Formula & Space group & Functional & Remark & Result \\
\hline
BaRuP & P4/nmm & r2SCAN meta-GGA & - & magnetic moment 0.00 μB/formula unit \\
B2MnNaO5 & P-1 & r²SCAN+U & - & total magnetic moment 0.00 μB/formula unit \\
Ba2Se4Zr & I4/mmm & r²SCAN+rVV10 & - & magnetic moment 0.00 μB/formula unit \\
CuNb2V & Ama2 & r2SCAN meta-GGA & another spin order may be lower & total magnetic moment 1.23 μB/formula unit \\
O4SeTi & C2/c & r²SCAN+D4 & - & net magnetisation 0.00 μB per formula unit \\
Mn(H2PO4)2·4H2O & P-1 & r²SCAN+U+rVV10 & - & magnetic moment per formula unit 0.00 μB \\
RhCo2 & Fd-3m & PBEsol+SOC & - & magnetic moment 4.53 μB/formula unit \\
Y4GaZrS4 & I4/m & DFT (PBEsol) & - & total spin moment 0.00 μB/formula unit \\
Al3Fe2 & I4/mmm & DFT (PBEsol) & - & total magnetic moment 0.18 μB/formula unit \\
Mg3Sc & Pm-3m & DFT-LDA & - & net moment per formula unit 0.00 μB \\
CoO7V2Zn & C2 & r2SCAN meta-GGA & - & net magnetic moment 0.00 μB per formula unit \\
Co5Eu2Mn12 & R-3m & PBE+U & another spin order may be lower & net magnetic moment 2.7 μB/formula unit \\
AlB4V & Immm & r2SCAN meta-GGA & - & total magnetic moment per formula unit 0.00 μB \\
CaRh2Ga2 & Fddd & r2SCAN meta-GGA & - & net moment m per formula unit 0.00 μB \\
Rh2Sn & Pnma & vdW-DF3-opt2 & - & net magnetic moment 0.00 μB/formula unit \\
Co3Cu3Pt & R3m & WC & another spin order may be lower & net magnetic moment 5.11 μB/formula unit \\
BeCl4Li2 & I-4 & r2SCAN meta-GGA & - & total spin moment per formula unit 0.00 μB \\
Ge2SiTa3V3 & P-62m & MS2 & another spin order may be lower & magnetic moment 3.78 μB/formula unit \\
O4SiVZn & Cmcm & r²SCAN+U & - & total magnetic moment per formula unit 0.00 μB \\
CuMn6P5Rb2 & I4mm & r2SCAN meta-GGA & - & magnetic moment 0.00 μB per formula unit \\
Al3Ir2Mn3 & P-6m2 & r2SCAN meta-GGA & another spin order may be lower & total spin moment 11.98 μB per formula unit \\
Sc2Si3 & P-1 & r2SCAN meta-GGA & - & magnetic moment 0.00 μB per formula unit \\
AgCu2Ir & P4/nmm & r2SCAN meta-GGA & - & total spin moment per formula unit 0.00 μB \\
TaWAs4 & Cm & rev-vdW-DF2 & - & net moment per formula unit 0.00 μB \\
NiFe & C2/m & r2SCAN meta-GGA & - & total spin moment per formula unit 3.49 μB \\
BiCu3Ni4O12 & Im-3 & r2SCAN meta-GGA & - & net moment m per formula unit 4.0 μB \\
PbB2O4 & R3c & r2SCAN meta-GGA & - & total spin moment 0.00 μB/formula unit \\
DyNaPb2 & I4/mmm & r2SCAN meta-GGA & 4f moments left out & magnetic moment 0.00 μB/formula unit \\
BiO3Rb & R-3 & HSE06 hybrid DFT & - & magnetic moment 0.00 μB/formula unit \\
AsK & P212121 & HSE06 hybrid DFT & - & net moment m per formula unit 0.00 μB \\
AlNOZn & P41 & r2SCAN meta-GGA & - & total magnetic moment per formula unit 0.00 μB \\
AcK2O5Rh & Immm & r2SCAN meta-GGA & - & total magnetic moment per formula unit 0.00 μB \\